Co$_{3}$Ni in P6$_{3}$/mmc, hexagonal by r2SCAN → mass density 9.23 g/cm³, cohesive energy (E$_{coh}$) 4.70 eV/atom, Fermi-level density of states 0.50 per eV per atom
rubidium bromate in R3m, rhombohedral by r2SCAN → mass density 3.94 g/cm³, signed distance to the hull of all other phases (positive above) 134 meV/atom, cohesive energy (E$_{coh}$) 2.80 eV/atom
a-Ge–Sb–Te–Se (19 at.% Ge, 28 at.% Sb, 32 at.% Te and 21 at.% Se) by r2SCAN+rVV10 (remark: a learned potential made the glass) → ρ 5.51 g/cm³
Cu$_{6}$Al$_{19}$S$_{32}$ in P$\bar{4}$2m, tetragonal by r2SCAN → mass density 2.79 g/cm³, signed distance to the hull of all other phases (positive above) 21 meV/atom, cohesive energy (E$_{coh}$) 4.37 eV/atom, Fermi-level density of states 0.26 per eV per atom
Ca$_{2}$Ti$_{3}$O$_{8}$ in C2/m, monoclinic by r2SCAN → mass density 3.66 g/cm³, signed distance to the hull of all other phases (positive above) 9 meV/atom, cohesive energy (E$_{coh}$) 6.56 eV/atom
a-Ga$_{0.52}$Si$_{0.28}$W$_{0.2}$O$_{x}$ by r2SCAN+rVV10 (remark: a learned potential made the glass; the cells have voids) → ρ 4.26 g/cm³
lead molybdate in I4$_{1}$/amd, tetragonal by HSE06 → mass density 5.880 g/cm³, mean NN distance 1.895 Å, lattice constant a 7.750 Å, c lattice constant 6.904 Å, ⟨d⟩ from the Pb site to its 8 NNs 2.658 Å; vs measured: PbMoO4 (scheelite, I41/a): density = 6950 kg/m³ (298 K)
Y$_{6}$C$_{3}$BrCl$_{5}$ in Cm, monoclinic by HSE06+D3 → mass density 4.090 g/cm³, mean NN distance 2.613 Å, lattice constant a 6.406 Å, unit cell dimension b 11.10 Å, c lattice constant 9.681 Å, lattice parameter β (conventional cell) 102.8 degrees
CuPS in Pnma, orthorhombic by r2SCAN → mass density 4.05 g/cm³, signed distance to the hull of all other phases (positive above) 3 meV/atom, cohesive energy (E$_{coh}$) 3.71 eV/atom
ThCo$_{2}$As$_{2}$ in P4/nmm, tetragonal by r2SCAN → mass density 10.23 g/cm³, signed distance to the hull of all other phases (positive above) 9 meV/atom, cohesive energy (E$_{coh}$) 5.00 eV/atom, Fermi-level density of states 0.32 per eV per atom
BaSc$_{2}$Te$_{4}$ in Pnma, orthorhombic by r2SCAN+rVV10 → mass density 5.49 g/cm³, signed distance to the hull of all other phases (positive above) -32 meV/atom, cohesive energy (E$_{coh}$) 4.62 eV/atom
CrRh$_{18}$Zn$_{10}$B$_{8}$ in P4/mbm, tetragonal by r2SCAN → mass density 9.78 g/cm³, signed distance to the hull of all other phases (positive above) 28 meV/atom, cohesive energy (E$_{coh}$) 4.92 eV/atom, Fermi-level density of states 0.31 per eV per atom
amorphous Fe–B–C alloy (79 at.% Fe, 15 at.% B and 6 at.% C) by r2SCAN (remark: a learned potential made the glass) → ρ 7.36 g/cm³
Ru$_{6}$Rh$_{6}$CuNi$_{3}$ in Fmm2, orthorhombic by r2SCAN → mass density 11.72 g/cm³, mean NN distance 2.577 Å, lattice constant a 8.472 Å, unit cell dimension b 10.57 Å, c lattice constant 9.261 Å, ⟨d⟩ from the Rh site to its 12 NNs 2.641 Å
dysprosium vanadate in Pbcn, orthorhombic by r2SCAN → mass density 6.32 g/cm³, signed distance to the hull of all other phases (positive above) 45 meV/atom
Zr$_{2}$Se$_{2}$S in R$\bar{3}$m, rhombohedral by r2SCAN+rVV10 → mass density 5.59 g/cm³, signed distance to the hull of all other phases (positive above) 63 meV/atom, cohesive energy (E$_{coh}$) 5.73 eV/atom, Fermi-level density of states 0.32 per eV per atom